DFT results

Task: estimate the r²SCAN result for La$_{3}$Ag$_{4}$Au$_{4}$ in Immm, No. 71.
Answer: energy above hull 36 meV/atom, cohesive energy 3.91 eV/atom, states at Fermi level 0.52 per eV per atom, unenhanced Sommerfeld coefficient 13.5 mJ/(mol K²), density 10.5 g/cm³ and formation energy with spin-orbit coupling -0.564 eV/atom

Q: What does r²SCAN give for TiMn$_{6}$Al$_{6}$ in Imm2, No. 44?
A: The energy above hull is 113 meV/atom, the cohesive energy is 3.73 eV/atom, the states at Fermi level is 0.34 per eV per atom, the unenhanced Sommerfeld coefficient is 10.5 mJ/(mol K²) and the density is 4.70 g/cm³.